DFT results

Calculations on Fe4Ni3Pt2 (space group Imm2) with r²SCAN yield a unit cell volume of 223.9 Å³, a number of atoms in the cell of 18 and a volume per atom of 12.44 Å³.